First-principles data

CH3N2ORb [No. 61] was studied in r²SCAN+rVV10 shifted to the HSE06 gap, where its onset of direct absorption at 1 per μm equals 6.42 eV, its calculated onset above band gap equals 0.47 eV, its onset of direct absorption at 10 per μm equals 6.80 eV, its direct absorption at 589 nm equals 0.00 per μm and its efficiency of an ideal solar cell 0.5 μm thick by direct absorption equals 0.0 %. Sr2PbF6 [No. 71] was studied in r²SCAN shifted to the HSE06 gap + spin-orbit coupling, where its onset of direct absorption at 1 per μm equals 6.27 eV, its calculated onset above band gap equals 0.41 eV, its onset of direct absorption at 10 per μm equals 6.27 eV, its direct absorption at 589 nm equals 0.00 per μm and its efficiency of an ideal solar cell 0.5 μm thick by direct absorption equals 0.0 %. C26H22Ag2F14O4S2 [P-1] was studied in r²SCAN+rVV10 shifted to the HSE06 gap, where its onset of direct absorption at 1 per μm equals 4.34 eV, its calculated onset above band gap equals 0.04 eV, its onset of direct absorption at 10 per μm equals 4.63 eV, its direct absorption at 589 nm equals 0.00 per μm and its efficiency of an ideal solar cell 0.5 μm thick by direct absorption equals 0.0 %. Within r²SCAN+U shifted to the HSE06 gap, GaCrTeO6 [No. 102] is found to have an onset of direct absorption at 1 per μm of 4.27 eV, a calculated onset above band gap of 0.70 eV, an onset of direct absorption at 10 per μm of 5.05 eV, a direct absorption at 589 nm of 0.00 per μm and an efficiency of an ideal solar cell 0.5 μm thick by direct absorption of 0.0 %. Within r²SCAN+rVV10 shifted to the HSE06 gap, C6H6Br2Cl2CuN4 [No. 14] is found to have an onset of direct absorption at 1 per μm of 3.20 eV, a calculated onset above band gap of 0.21 eV, an onset of direct absorption at 10 per μm of 4.89 eV, a direct absorption at 589 nm of 0.00 per μm and an efficiency of an ideal solar cell 0.5 μm thick by direct absorption of 1.9 %. K2PbMnBr6 [No. 148] was studied in r²SCAN+U+rVV10 shifted to the HSE06 gap, where its onset of direct absorption at 1 per μm equals 4.04 eV, its calculated onset above band gap equals 0.17 eV, its onset of direct absorption at 10 per μm equals 4.35 eV, its direct absorption at 589 nm equals 0.00 per μm and its efficiency of an ideal solar cell 0.5 μm thick by direct absorption equals 0.0 %. C9H11ClCuN6 [No. 31] was studied in r²SCAN+rVV10 shifted to the HSE06 gap, where its onset of direct absorption at 1 per μm equals 3.86 eV, its calculated onset above band gap equals 0.00 eV, its onset of direct absorption at 10 per μm equals 3.86 eV, its direct absorption at 589 nm equals 0.00 per μm and its efficiency of an ideal solar cell 0.5 μm thick by direct absorption equals 0.1 %. C22H32Cl2Cu2N6O10 [P-1] was studied in r²SCAN+rVV10 shifted to the HSE06 gap, where its onset of direct absorption at 1 per μm equals 3.23 eV, its calculated onset above band gap equals 0.02 eV, its direct absorption at 589 nm equals 0.00 per μm and its efficiency of an ideal solar cell 0.5 μm thick by direct absorption equals 0.9 %. A-type Lu2O3 was studied in r²SCAN shifted to the HSE06 gap, where its onset of direct absorption at 1 per μm equals 5.60 eV, its calculated onset above band gap equals 0.06 eV, its onset of direct absorption at 10 per μm equals 6.32 eV, its direct absorption at 589 nm equals 0.00 per μm and its efficiency of an ideal solar cell 0.5 μm thick by direct absorption equals 0.0 %. Na2RhF5 [No. 63] was studied in r²SCAN shifted to the HSE06 gap, where its onset of direct absorption at 1 per μm equals 3.27 eV, its calculated onset above band gap equals 0.35 eV, its onset of direct absorption at 10 per μm equals 3.30 eV, its direct absorption at 589 nm equals 0.00 per μm and its efficiency of an ideal solar cell 0.5 μm thick by direct absorption equals 2.5 %. LiPdGaO4 [No. 74] was studied in r²SCAN shifted to the HSE06 gap, where its onset of direct absorption at 1 per μm equals 3.67 eV, its calculated onset above band gap equals 0.85 eV, its onset of direct absorption at 10 per μm equals 3.95 eV, its direct absorption at 589 nm equals 0.00 per μm and its efficiency of an ideal solar cell 0.5 μm thick by direct absorption equals 0.5 %. Within r²SCAN+U shifted to the HSE06 gap, MnTiO4 [No. 13] is found to have an onset of direct absorption at 1 per μm of 3.09 eV, a calculated onset above band gap of 0.12 eV, an onset of direct absorption at 10 per μm of 3.19 eV, a direct absorption at 589 nm of 0.00 per μm and an efficiency of an ideal solar cell 0.5 μm thick by direct absorption of 3.4 %. Within r²SCAN shifted to the HSE06 gap, NaPuF4 [No. 123] is found to have an onset of direct absorption at 1 per μm of 4.19 eV, a calculated onset above band gap of 0.68 eV, an onset of direct absorption at 10 per μm of 6.12 eV, a direct absorption at 589 nm of 0.00 per μm and an efficiency of an ideal solar cell 0.5 μm thick by direct absorption of 0.1 %. Ra2Sc2O5 [No. 55] was studied in r²SCAN shifted to the HSE06 gap, where its onset of direct absorption at 1 per μm equals 4.64 eV, its calculated onset above band gap equals 0.63 eV, its onset of direct absorption at 10 per μm equals 5.20 eV, its direct absorption at 589 nm equals 0.00 per μm and its efficiency of an ideal solar cell 0.5 μm thick by direct absorption equals 0.0 %. Na3Li(NO3)4 [No. 155] was studied in r²SCAN shifted to the HSE06 gap, where its onset of direct absorption at 1 per μm equals 6.06 eV, its calculated onset above band gap equals 1.05 eV, its onset of direct absorption at 10 per μm equals 6.15 eV, its direct absorption at 589 nm equals 0.00 per μm and its efficiency of an ideal solar cell 0.5 μm thick by direct absorption equals 0.0 %. Within r²SCAN+rVV10 shifted to the HSE06 gap, C6H14S2Te [P-1] is found to have an onset of direct absorption at 1 per μm of 3.83 eV, a calculated onset above band gap of 0.15 eV, an onset of direct absorption at 10 per μm of 4.30 eV, a direct absorption at 589 nm of 0.00 per μm and an efficiency of an ideal solar cell 0.5 μm thick by direct absorption of 0.2 %.